First-principles data

According to r²SCAN, Lu5Pd4Pt5ZnSn4 (#82) has a unit cell volume of 721.6 Å³ and a number of formula units Z of 2.